Computed values

AuTe2I (Pmma) by PBE -> volume of the unit cell 258.5 Å³, number of formula units Z 2
RhNiBa3 (P-6m2) by r2SCAN+rVV10 -> unit cell volume (5 atoms) 192.0 Å³, volume per atom 38.40 Å³
InRaO6I (P312) by LDA -> unit-cell volume (9 atoms) 145.7 Å³
SnRhHo (P-62m) by r2SCAN -> unit-cell volume 185.8 Å³, number of formula units Z 3
β-trisilicon tetranitride by r2SCAN -> cell volume V (14 atoms) 145.6 Å³
Ni2Hf3Si4 (C2/m) by r2SCAN -> cell volume V (18 atoms) 267.9 Å³
Al2Ni3Ti (P-3m1) by PET-OMat-S (machine-learned potential) -> unit cell volume (6 atoms) 75.18 Å³
In4SeS4 (Cm) by r2SCAN+rVV10 -> unit cell volume 446.9 Å³, number of atoms in the cell 18, volume per atom 24.83 Å³